We ran r²SCAN on Ir4Si5 (No. 11) and found that its energy above hull is 0.0 meV/atom, its cohesive energy is 6.48 eV/atom, its states at Fermi level is 0.14 per eV per atom, its unenhanced Sommerfeld coefficient is 2.88 mJ/(mol K²), its density is 11.58 g/cm³ and its formation energy with spin-orbit coupling is -0.695 eV/atom.
We ran r²SCAN on TmFe4Ge2 (No. 136) and found that its energy above hull is 61 meV/atom, its states at Fermi level is 0.49 per eV per atom, its unenhanced Sommerfeld coefficient is 8.12 mJ/(mol K²), its density is 8.55 g/cm³ and its net moment without 4f moments is 9.82 μB per formula unit.
When Ni8GaP2 (No. 2) is calculated with r²SCAN, the energy above hull is 63 meV/atom, the cohesive energy is 4.64 eV/atom, the states at Fermi level is 0.60 per eV per atom, the unenhanced Sommerfeld coefficient is 15.5 mJ/(mol K²) and the density is 8.29 g/cm³.
We ran r²SCAN on SrSc4Zn5 (P4/mmm) and found that its energy above hull is 43 meV/atom, its cohesive energy is 2.86 eV/atom, its states at Fermi level is 0.69 per eV per atom, its unenhanced Sommerfeld coefficient is 16.3 mJ/(mol K²) and its density is 4.91 g/cm³.
We ran r²SCAN on FeCo2Ni9 (No. 123) and found that its energy above hull is 23 meV/atom, its cohesive energy is 4.70 eV/atom, its states at Fermi level is 0.84 per eV per atom, its unenhanced Sommerfeld coefficient is 23.8 mJ/(mol K²) and its density is 9.07 g/cm³.
When Rb2TaPd3S6 (No. 69) is calculated with r²SCAN, the energy above hull is 7 meV/atom, the cohesive energy is 4.27 eV/atom, the states at Fermi level is 0.44 per eV per atom, the unenhanced Sommerfeld coefficient is 12.5 mJ/(mol K²), the density is 4.93 g/cm³ and the formation energy with spin-orbit coupling is -0.978 eV/atom.
We ran r²SCAN on YSc4Mg5 (No. 123) and found that its energy above hull is 7 meV/atom, its cohesive energy is 2.93 eV/atom, its states at Fermi level is 0.90 per eV per atom, its unenhanced Sommerfeld coefficient is 21.3 mJ/(mol K²) and its density is 2.68 g/cm³.
When Nb12SnSb3 (No. 47) is calculated with r²SCAN, the energy above hull is 0.0 meV/atom, the cohesive energy is 5.84 eV/atom, the states at Fermi level is 0.76 per eV per atom, the unenhanced Sommerfeld coefficient is 28.6 mJ/(mol K²), the density is 8.98 g/cm³ and the formation energy with spin-orbit coupling is -0.330 eV/atom.
We ran r²SCAN on W2Mn21C6 (Fm-3m) and found that its energy above hull is 102 meV/atom, its cohesive energy is 4.44 eV/atom, its states at Fermi level is 0.41 per eV per atom, its unenhanced Sommerfeld coefficient is 28.1 mJ/(mol K²), its density is 8.69 g/cm³ and its formation energy with spin-orbit coupling is 0.026 eV/atom.
When NaCl-type ScSe is calculated with r²SCAN, the energy above hull is 33 meV/atom, the cohesive energy is 5.08 eV/atom, the states at Fermi level is 0.60 per eV per atom, the unenhanced Sommerfeld coefficient is 2.82 mJ/(mol K²) and the density is 5.06 g/cm³.
When SrNiAuSn2 (P4/nmm) is calculated with r²SCAN, the energy above hull is 58 meV/atom, the cohesive energy is 3.79 eV/atom, the states at Fermi level is 0.42 per eV per atom, the unenhanced Sommerfeld coefficient is 4.90 mJ/(mol K²), the density is 8.57 g/cm³ and the formation energy with spin-orbit coupling is -0.517 eV/atom.
We ran r²SCAN on Ca2Pt2Zn15 (No. 166) and found that its energy above hull is 41 meV/atom, its cohesive energy is 2.31 eV/atom, its states at Fermi level is 0.24 per eV per atom, its unenhanced Sommerfeld coefficient is 10.5 mJ/(mol K²), its density is 8.03 g/cm³ and its formation energy with spin-orbit coupling is -0.320 eV/atom.